Simulation summary

When ZnCoTi(PO₄)₃ (#161) is calculated with r²SCAN+U, the absolute value of eQV_zz/h at the cobalt nucleus is 214 MHz, the position of the highest-frequency peak in the cobalt NQR spectrum is 45.9 MHz, the V_zz at the Ti nucleus is 0.34 ×10²¹ V/m², the Ti-site field-gradient asymmetry parameter is 0.00, the absolute value of eQV_zz/h at the titanium nucleus is 2.03 MHz and the position of the highest-frequency peak in the titanium NQR spectrum is 0.435 MHz. We ran r²SCAN+U on Ca₂VWO₆ (#12) and found that its absolute value of eQV_zz/h at the vanadium nucleus is 0.854 MHz, its position of the highest-frequency peak in the vanadium NQR spectrum is 0.179 MHz, its V_zz at the W nucleus is -2.43 ×10²¹ V/m² and its W-site field-gradient asymmetry parameter is 0.62. When BBr₃ (#176) is calculated with r²SCAN+rVV10, the absolute value of eQV_zz/h at the bromine nucleus is 346 MHz and the position of the highest-frequency peak in the bromine NQR spectrum is 180 MHz. We ran r2SCAN on ZnGa₄Bi (#12) and found that its absolute value of eQV_zz/h at the bismuth nucleus is 92.8 MHz and its position of the highest-frequency peak in the bismuth NQR spectrum is 14.6 MHz. We ran r2SCAN on RbSbF₆ (#148) and found that its absolute value of eQV_zz/h at the antimony nucleus is 23.5 MHz, its position of the highest-frequency peak in the antimony NQR spectrum is 7.05 MHz, its V_zz at the F nucleus is 15.3 ×10²¹ V/m² and its F-site field-gradient asymmetry parameter is 0.08. We ran r²SCAN+rVV10 on Rb2GeI2Cl2 (I4/mmm) and found that its absolute value of eQV_zz/h at the germanium nucleus is 22.7 MHz, its position of the highest-frequency peak in the germanium NQR spectrum is 3.79 MHz, its V_zz at the I nucleus is 23.1 ×10²¹ V/m², its I-site field-gradient asymmetry parameter is 0.00, its absolute value of eQV_zz/h at the iodine nucleus is 384 MHz and its position of the highest-frequency peak in the iodine NQR spectrum is 115 MHz. When La₂Pd₂Al (#127) is calculated with r2SCAN, the absolute value of eQV_zz/h at the palladium nucleus is 207 MHz, the position of the highest-frequency peak in the palladium NQR spectrum is 56.7 MHz, the V_zz at the Al nucleus is 1.03 ×10²¹ V/m², the Al-site field-gradient asymmetry parameter is 0.00, the absolute value of eQV_zz/h at the aluminum nucleus is 3.65 MHz and the position of the highest-frequency peak in the aluminum NQR spectrum is 1.10 MHz. We ran r²SCAN+rVV10 on SrZrBi3 (Pbcm) and found that its absolute value of eQV_zz/h at the zirconium nucleus is 30.1 MHz and its position of the highest-frequency peak in the zirconium NQR spectrum is 8.92 MHz. When CaOBr₂ (#8) is calculated with r2SCAN, the absolute value of eQV_zz/h at the oxygen nucleus is 14.4 MHz and the position of the highest-frequency peak in the oxygen NQR spectrum is 4.31 MHz. We ran r2SCAN on CaZn₂Ga₂ (#139) and found that its absolute value of eQV_zz/h at the zinc nucleus is 7.46 MHz, its position of the highest-frequency peak in the zinc NQR spectrum is 2.24 MHz, its V_zz at the Ga nucleus is -4.73 ×10²¹ V/m², its Ga-site field-gradient asymmetry parameter is 0.00, its absolute value of eQV_zz/h at the gallium nucleus is 19.5 MHz and its position of the highest-frequency peak in the gallium NQR spectrum is 9.77 MHz. When Mo₂Ru₃Ga (#123) is calculated with r2SCAN, the absolute value of eQV_zz/h at the gallium nucleus is 9.18 MHz and the position of the highest-frequency peak in the gallium NQR spectrum is 4.59 MHz. When AlBr₂Cl (#38) is calculated with r²SCAN+rVV10, the absolute value of eQV_zz/h at the chlorine nucleus is 25.8 MHz and the position of the highest-frequency peak in the chlorine NQR spectrum is 12.9 MHz. We ran r2SCAN on MgZr2Zn6 (P6/mmm) and found that its absolute value of eQV_zz/h at the zirconium nucleus is 39.3 MHz, its position of the highest-frequency peak in the zirconium NQR spectrum is 11.8 MHz, its V_zz at the Zn nucleus is -6.62 ×10²¹ V/m², its Zn-site field-gradient asymmetry parameter is 0.48, its absolute value of eQV_zz/h at the zinc nucleus is 19.5 MHz and its position of the highest-frequency peak in the zinc NQR spectrum is 5.62 MHz. When LaMnCuSi₂ (#119) is calculated with r2SCAN, the absolute value of eQV_zz/h at the manganese nucleus is 17.1 MHz, the position of the highest-frequency peak in the manganese NQR spectrum is 5.12 MHz, the V_zz at the Cu nucleus is -0.05 ×10²¹ V/m², the Cu-site field-gradient asymmetry parameter is 0.00, the absolute value of eQV_zz/h at the copper nucleus is 0.269 MHz and the position of the highest-frequency peak in the copper NQR spectrum is 0.134 MHz. We ran r2SCAN on Ti₂V₂Zn (#139) and found that its absolute value of eQV_zz/h at the vanadium nucleus is 2.59 MHz, its position of the highest-frequency peak in the vanadium NQR spectrum is 0.552 MHz, its V_zz at the Zn nucleus is -1.42 ×10²¹ V/m², its Zn-site field-gradient asymmetry parameter is 0.23, its absolute value of eQV_zz/h at the zinc nucleus is 4.19 MHz and its position of the highest-frequency peak in the zinc NQR spectrum is 1.24 MHz. When CsKHfSe₃ (#15) is calculated with r²SCAN+rVV10, the absolute value of eQV_zz/h at the potassium nucleus is 1.69 MHz, the position of the highest-frequency peak in the potassium NQR spectrum is 0.940 MHz, the V_zz at the Hf nucleus is -9.42 ×10²¹ V/m², the Hf-site field-gradient asymmetry parameter is 0.46, the absolute value of eQV_zz/h at the hafnium nucleus is 767 MHz and the position of the highest-frequency peak in the hafnium NQR spectrum is 161 MHz. When Sc₃Hf₄ZrN₈ (#166) is calculated with r2SCAN, the absolute value of eQV_zz/h at the zirconium nucleus is 0.183 MHz and the position of the highest-frequency peak in the zirconium NQR spectrum is 0.055 MHz. When Cr₂NiRh₆ (#69) is calculated with r2SCAN, the absolute value of eQV_zz/h at the nickel nucleus is 10.4 MHz and the position of the highest-frequency peak in the nickel NQR spectrum is 5.19 MHz. We ran r2SCAN on CaNi (#62) and found that its absolute value of eQV_zz/h at the nickel nucleus is 9.83 MHz and its position of the highest-frequency peak in the nickel NQR spectrum is 4.92 MHz. We ran r²SCAN+rVV10 on Ba₂AlBi₂ (#72) and found that its absolute value of eQV_zz/h at the aluminum nucleus is 0.478 MHz, its position of the highest-frequency peak in the aluminum NQR spectrum is 0.132 MHz, its V_zz at the Bi nucleus is -38.8 ×10²¹ V/m², its Bi-site field-gradient asymmetry parameter is 0.53, its absolute value of eQV_zz/h at the bismuth nucleus is 396 MHz and its position of the highest-frequency peak in the bismuth NQR spectrum is 64.4 MHz. When Sr₂PdAg₃Sn₄ (#115) is calculated with r2SCAN, the absolute value of eQV_zz/h at the palladium nucleus is 22.3 MHz and the position of the highest-frequency peak in the palladium NQR spectrum is 6.70 MHz. We ran r²SCAN+U on K₂PuBr₂Cl₄ (#12) and found that its absolute value of eQV_zz/h at the bromine nucleus is 79.9 MHz, its position of the highest-frequency peak in the bromine NQR spectrum is 40.0 MHz, its V_zz at the Cl nucleus is 4.20 ×10²¹ V/m², its Cl-site field-gradient asymmetry parameter is 0.04, its absolute value of eQV_zz/h at the chlorine nucleus is 8.29 MHz and its position of the highest-frequency peak in the chlorine NQR spectrum is 4.15 MHz. When ScZrGaAl (P2/m) is calculated with r2SCAN, the absolute value of eQV_zz/h at the zirconium nucleus is 16.8 MHz, the position of the highest-frequency peak in the zirconium NQR spectrum is 4.86 MHz, the V_zz at the Ga nucleus is -8.06 ×10²¹ V/m², the Ga-site field-gradient asymmetry parameter is 0.15, the absolute value of eQV_zz/h at the gallium nucleus is 33.3 MHz and the position of the highest-frequency peak in the gallium NQR spectrum is 16.7 MHz. We ran r2SCAN on ZnTcF₆ (#148) and found that its absolute value of eQV_zz/h at the technetium nucleus is 2.19 MHz, its position of the highest-frequency peak in the technetium NQR spectrum is 0.365 MHz, its V_zz at the F nucleus is 13.3 ×10²¹ V/m² and its F-site field-gradient asymmetry parameter is 0.23.